formula  space group  theory  result
BaAg2  P6/mmm  SG4  volume of the conventional unit cell (Z = 1) 84.92 Å³; volume per atom 28.31 Å³
BN  Amm2  DFT (r2SCAN)  volume of the unit cell 373.2 Å³; number of atoms in the cell 28
MgNiP  P4/nmm  DFT (r2SCAN)  unit cell volume 83.86 Å³; number of atoms in the cell 6; volume per atom 13.98 Å³
Lu4Ni  P21/c  DFT (PBE)  cell volume (20 atoms) 502.6 Å³